DFT results

We ran r²SCAN on BaP₆N₁₂H₄ [Fmm2] and found that its formation energy from the elements is -0.68 eV per atom.